hexagonal Y3CuAl5 (space group P-62m, No. 189) by r²SCAN => plasma frequency 3.27 eV, rms Fermi velocity 4.05 ×10⁵ m/s, resistivity times mean free path 20.5 ×10⁻¹⁶ Ω m², lowest plasma frequency 2.90 eV, highest plasma frequency 3.44 eV, resistivity times mean free path along best axis 18.8 ×10⁻¹⁶ Ω m²